Crystal, Symmetry, Functional, Total magnetic moment [μB per formula unit]
tetragonal Y₂CoNi₃Ge₄, P4̄m2, r²SCAN, 0.00